{"formula": "In2AgSb", "sg": "P4/mmm", "xc": "HSE06", "conventional cell volume [Å³]": 98.79, "number of formula units Z": 1}
{"formula": "BeGeCTe", "sg": "I212121", "xc": "PBEsol", "conventional cell volume (Z = 4) [Å³]": 265.6}
{"formula": "Re2Si", "sg": "Pnma", "xc": "r2SCAN", "conventional cell volume (12 atoms) [Å³]": 165.1}
{"formula": "Y2O2ClBr", "sg": "P4mm", "xc": "HSE06", "remark": "doubtful: it relaxed to a cell whose proportions differ from the given one's by over 8%", "conventional cell volume [Å³]": 123.2, "number of formula units Z": 1}
{"formula": "NbWMo", "sg": "Fmm2", "xc": "SevenNet-l3i5 (machine-learned potential)", "conventional cell volume [Å³]": 201.0, "number of formula units Z": 4, "volume per atom [Å³]": 16.75}
{"formula": "H-phase Ti2AlN", "xc": "PBE", "conventional cell volume (8 atoms) [Å³]": 105.9}
{"formula": "C10H6N2O4", "sg": "P-1", "xc": "optPBE-vdW", "conventional cell volume (44 atoms) [Å³]": 452.8}
{"formula": "WRuNi2", "sg": "I4/mmm", "xc": "WC", "conventional cell volume [Å³]": 99.63, "number of formula units Z": 2, "volume per atom [Å³]": 12.45}
{"formula": "mercury chromite", "sg": "Fd-3m", "xc": "r2SCAN+U", "conventional cell volume (56 atoms) [Å³]": 658.0}
{"formula": "Cs2TcBr6", "sg": "Fm-3m", "xc": "r2SCAN+rVV10", "conventional cell volume (Z = 4) [Å³]": 1200}
{"formula": "SrCa2SiH2", "sg": "Pnma", "xc": "r2SCAN", "conventional cell volume [Å³]": 524.4, "number of atoms in the cell": 24}
{"formula": "V2PdAgS4", "sg": "P-3m1", "xc": "r2SCAN+SOC", "conventional cell volume (8 atoms) [Å³]": 132.0}
{"formula": "CdZrNi2", "sg": "P4/mmm", "xc": "r2SCAN", "conventional cell volume [Å³]": 62.78, "number of atoms in the cell": 4}
{"formula": "Zr4Ga2As3S3", "sg": "Cmm2", "xc": "PBE", "conventional cell volume (Z = 2) [Å³]": 439.0}
{"formula": "CsKNa2Te2", "sg": "P4mm", "xc": "HSE06", "conventional cell volume [Å³]": 229.4, "number of formula units Z": 1}
{"formula": "C6H2B2Cl2S4", "sg": "P-1", "xc": "rVV10", "conventional cell volume [Å³]": 275.3, "number of atoms in the cell": 16}
{"formula": "CaAu2Ge2", "sg": "I4/mmm", "xc": "r2SCAN", "conventional cell volume [Å³]": 204.5, "number of formula units Z": 2}
{"formula": "La3LuZn3Ta2O14", "sg": "P321", "xc": "HSE06", "conventional cell volume (Z = 1) [Å³]": 338.1}
{"formula": "Fe2S", "sg": "Cmcm", "xc": "r2SCAN+rVV10", "conventional cell volume [Å³]": 187.0, "number of formula units Z": 4}
{"formula": "Sc3Ag", "sg": "Imma", "xc": "r2SCAN", "conventional cell volume (16 atoms) [Å³]": 356.0, "volume per atom [Å³]": 22.25}
{"formula": "PbGdFeTiO6", "sg": "Pc", "xc": "r2SCAN", "conventional cell volume (20 atoms) [Å³]": 237.8}
{"formula": "KNaPb2", "sg": "R-3m", "xc": "r2SCAN+rVV10", "conventional cell volume (hexagonal axes) [Å³]": 417.6, "number of atoms in the cell": 12}
{"formula": "Cs2NbHO3", "sg": "Cm", "xc": "r2SCAN", "conventional cell volume [Å³]": 263.2, "number of atoms in the cell": 14}
{"formula": "La2PtPd", "sg": "Fm-3m", "xc": "r2SCAN", "conventional cell volume [Å³]": 391.8, "number of atoms in the cell": 16}